Task: estimate the DFT-r2SCAN result for CuPbSm [#186].
Answer: interband part of Im ε(ω) at a photon energy of 3 eV 13 and interband part of Im ε(ω) at a photon energy of 5 eV 9.1

Task: estimate the DFT-r2SCAN result for AlMg₃Pd₂ [#227].
Answer: interband part of Im ε(ω) at a photon energy of 0.5 eV 84, interband part of Im ε(ω) at a photon energy of 0.75 eV 34, interband part of Im ε(ω) at a photon energy of 1 eV 24, interband part of Im ε(ω) at a photon energy of 1.25 eV 17, interband part of Im ε(ω) at a photon energy of 1.5 eV 17 and interband part of Im ε(ω) at a photon energy of 2 eV 21

Task: estimate the DFT-r2SCAN result for Sc3Cu2Zn7 [R-3m].
Answer: interband part of Im ε(ω) at a photon energy of 0.5 eV 87, interband part of Im ε(ω) at a photon energy of 0.75 eV 50, interband part of Im ε(ω) at a photon energy of 1 eV 28, interband part of Im ε(ω) at a photon energy of 1.25 eV 19, interband part of Im ε(ω) at a photon energy of 1.5 eV 14 and interband part of Im ε(ω) at a photon energy of 2 eV 8.1

Task: estimate the DFT-r2SCAN result for Cu₂Yb [#74].
Answer: interband part of Im ε(ω) at a photon energy of 0.5 eV 91, interband part of Im ε(ω) at a photon energy of 0.75 eV 74, interband part of Im ε(ω) at a photon energy of 1 eV 41, interband part of Im ε(ω) at a photon energy of 1.25 eV 29, interband part of Im ε(ω) at a photon energy of 1.5 eV 24 and interband part of Im ε(ω) at a photon energy of 2 eV 16

Q: What does DFT-r2SCAN give for BaGa₃Pt [#63]?
A: The interband part of Im ε(ω) at a photon energy of 0.5 eV is 88, the interband part of Im ε(ω) at a photon energy of 0.75 eV is 57, the interband part of Im ε(ω) at a photon energy of 1 eV is 36, the interband part of Im ε(ω) at a photon energy of 1.25 eV is 29, the interband part of Im ε(ω) at a photon energy of 1.5 eV is 23 and the interband part of Im ε(ω) at a photon energy of 2 eV is 15.

Q: What does DFT-r2SCAN give for Au₄Ca₂SrY [#166]?
A: The interband part of Im ε(ω) at a photon energy of 3 eV is 8.7 and the interband part of Im ε(ω) at a photon energy of 5 eV is 5.3.

Q: What does DFT-r2SCAN give for Hf₃Zr₂ [#63]?
A: The interband part of Im ε(ω) at a photon energy of 3 eV is 18 and the interband part of Im ε(ω) at a photon energy of 5 eV is 6.9.

Task: estimate the DFT-r2SCAN result for Sc2GeP [Cmcm].
Answer: interband part of Im ε(ω) at a photon energy of 3 eV 13 and interband part of Im ε(ω) at a photon energy of 5 eV 9.3